MgCdZn2TeSe3 (space group Cm) by HSE06 hybrid DFT -> theoretical minimum vertical band gap 2.165 eV
Na₂UBr₆ (space group P3̄m1) by r²SCAN+U -> magnetic moment 0.22 μ_B/atom
TiPdZn₆ (space group Amm2) by r2SCAN meta-GGA -> bulk modulus K 114 GPa
Sc₄PtNi₃(112̄0) surface (space group R3̄m), 11.2 Å film by DFT (PBEsol) -> workfunction 3.61 eV